Simulation summary

Task: estimate the r2SCAN+rVV10 result for Pt3PdTe8 [C2/m, #12].
Answer: monolayer electron affinity 4.46 eV, vertical distance between the top and bottom atoms of a layer 2.81 angstrom, bulk layer spacing d 5.24 angstrom and nearest atom-pair distance across the interlayer gap 3.30 angstrom